DFT results

- Tl$_{2}$CaO$_{2}$ (thallium calcium oxide) [R$\bar{3}$m], T/K = 300: r²SCAN+rVV10 median mean free path of heat-carrying phonons 9.5 nm, v$_{median}$ of heat-carrying phonons 1.8 km/s, median heat-carrier lifetime 7.8 ps
- LuTiO$_{3}$ perovskite: r²SCAN+U average phonon frequency of the Lu atoms 122 cm-1, average phonon frequency of the Ti atoms 310 cm-1, average phonon frequency of the O atoms 414 cm-1